Simulation summary

| Formula | Symmetry | Theory | Remark | Result |
|---|---|---|---|---|
| Ni2Ga3Bi | R-3m | r2SCAN | - | cell volume (hexagonal axes, 36 atoms) 637.6 Å³ |
| NiPtFeMn | No. 47 | PBE | - | cell volume 52.47 Å³; number of formula units Z 1 |
| manganese selenide (MnSe) | No. 101 | PBE | - | cell volume 169.4 Å³; number of formula units Z 4 |
| Ti2Na2TeO8 | No. 58 | r2SCAN+rVV10 | - | cell volume (Z = 2) 331.0 Å³ |
| ordered Sn0.25Ge0.75S0.25Se0.75 | No. 160 | SevenNet-0 (machine-learned potential) | doubtful: it relaxed to a cell whose proportions differ from the given one's by over 8% | cell volume (hexagonal axes, 24 atoms) 620.7 Å³; volume per atom 25.86 Å³ |
| RhCr3N | No. 115 | PBEsol | - | cell volume 53.85 Å³; number of atoms in the cell 5 |
| La6Mg4BC | No. 12 | r2SCAN | - | cell volume 695.5 Å³; number of atoms in the cell 24; volume per atom 28.98 Å³ |
| La2CrCoO6 | R-3 | r2SCAN+rVV10 | - | cell volume (hexagonal axes, 30 atoms) 350.2 Å³ |
| Al2ZnTi3 | No. 123 | HSE12s | - | cell volume (6 atoms) 95.19 Å³; volume per atom 15.87 Å³ |
| Ti16CaSr3Ba12O48 | No. 107 | r2SCANh | - | cell volume 2019 Å³; number of formula units Z 2; volume per atom 12.62 Å³ |
| Lu6TeO12 | No. 148 | SevenNet-l3i5 (machine-learned potential) | - | cell volume (hexagonal axes, 57 atoms) 737.2 Å³ |
| AlB5As6 | No. 187 | PBE+D3(BJ) | - | cell volume 233.8 Å³; number of formula units Z 1; volume per atom 19.48 Å³ |